Simulation summary

Formula & Space group & Theory & Result \\
\hline
La$_2$GaAl$_2$Ge & Amm2, no. 38 & r2SCAN+SOC & unit cell volume (12 atoms) 289.5 Å³; volume per atom 24.13 Å³ \\
Zr$_3$NbTa$_2$Au$_4$ & Amm2, no. 38 & r2SCAN & conventional cell volume 379.4 Å³; number of formula units Z 2 \\
Y$_3$RhSi$_3$ & C2/m, no. 12 & r2SCAN & cell volume V 566.7 Å³; number of atoms in the cell 28 \\
Mn6N2NiPt & No. 123 & PET-OMat-S (machine-learned potential) & cell volume 118.0 Å³; number of formula units Z 1 \\
WPd4 & I4/m & EAM (force field) & unit cell volume (Z = 2) 155.5 Å³ \\
CaAl$_2$GeO$_6$ & R$\bar{3}$, no. 148 & r2SCAN & conventional cell volume (hexagonal axes, 30 atoms) 342.9 Å³ \\
ordered Sc$_4$Te$_{1.5}$S$_{2.5}$Se & P1, no. 1 & PBEsol & cell volume 384.9 Å³; number of atoms in the cell 18 \\
LaRuRhAs$_2$ & I$\bar{4}$m2, no. 119 & r2SCAN & volume of the unit cell 193.2 Å³; number of formula units Z 2; volume per atom 19.32 Å³ \\
InV3O9 & C2/c & r2SCAN+U & unit cell volume 870.0 Å³; number of formula units Z 4; volume per atom 16.73 Å³ \\
NbSiAs & P4/nmm, no. 129 & HSE06 & volume of the unit cell (Z = 2) 95.51 Å³ \\
SbN$_2$S$_2$ & C2/m, no. 12 & rVV10 & cell volume V (Z = 2) 232.1 Å³ \\
MgPdSb & P6$_3$mc, no. 186 & r2SCAN & volume of the unit cell (Z = 4) 248.5 Å³ \\
2H delafossite copper(I) aluminate & - & r2SCANh & unit-cell volume (8 atoms) 78.72 Å³; volume per atom 9.840 Å³ \\
Na2BiPaO6 & R3 & r2SCAN & unit cell volume (hexagonal axes) 420.6 Å³; number of formula units Z 3; volume per atom 14.02 Å³ \\
Ta$_2$Mo$_2$TiC$_5$ & I4/mmm, no. 139 & SevenNet-l3i5 (machine-learned potential) & volume of the conventional unit cell (Z = 2) 214.9 Å³; volume per atom 10.74 Å³ \\
Ta$_8$W & I4/mmm, no. 139 & PBEsol & conventional cell volume 313.5 Å³; number of atoms in the cell 18 \\
Pt$_2$CuIn & Cmmm, no. 65 & rev-vdW-DF2 & unit cell volume 127.3 Å³; number of atoms in the cell 8; volume per atom 15.92 Å³ \\
MgCuTeF & P4/nmm, no. 129 & LDA & volume of the conventional unit cell (Z = 2) 127.2 Å³ \\
Pd$_8$GeSb$_2$ & C2/m, no. 12 & r2SCAN & cell volume V (22 atoms) 360.6 Å³ \\
ZnHg$_3$S$_4$ & Amm2, no. 38 & PBEsol & unit cell volume 398.7 Å³; number of formula units Z 2 \\
ordered Sc$_{0.5}$In$_{0.25}$Al$_{0.25}$N & C2/m, no. 12 & PET-OMat-S (machine-learned potential) & cell volume 178.4 Å³; number of atoms in the cell 16 \\
Th$_3$Pt & Cmcm, no. 63 & r2SCAN & volume of the conventional unit cell 461.9 Å³; number of formula units Z 4 \\
hexagonal nickel(II) selenide & - & BLYP & cell volume V 68.96 Å³; number of atoms in the cell 4 \\
CaPtIn & Pnma & r2SCAN & conventional cell volume (12 atoms) 268.6 Å³; volume per atom 22.38 Å³ \\
TiVAs & P4/nmm, no. 129 & r2SCAN & unit cell volume 88.56 Å³; number of formula units Z 2 \\
Ba$_2$SrO$_2$ & P$\bar{3}$m1, no. 164 & r2SCAN & unit cell volume (5 atoms) 129.8 Å³ \\
CsCl-type ScCo & - & r2SCAN & volume of the conventional unit cell (2 atoms) 30.88 Å³; volume per atom 15.44 Å³ \\
RuRh2Al3 & P-3m1 & r2SCAN+rVV10 & unit cell volume 78.45 Å³; number of atoms in the cell 6; volume per atom 13.07 Å³ \\
RuPd4CoSi3 & Amm2 & MACE-MPA-0 (machine-learned potential) & volume of the conventional unit cell (Z = 2) 245.9 Å³ \\
gallium(II) sulfide & I4/mcm, no. 140 & MACE-MPA-0 (machine-learned potential) & cell volume 344.9 Å³; number of atoms in the cell 16 \\
chalcopyrite AgFeSe2 & I-42d & revTPSS & conventional cell volume 375.4 Å³; number of atoms in the cell 16; volume per atom 23.46 Å³ \\
nickel mononitride & F$\bar{4}$3m, no. 216 & HSE06 & unit cell volume (8 atoms) 77.65 Å³; volume per atom 9.706 Å³ \\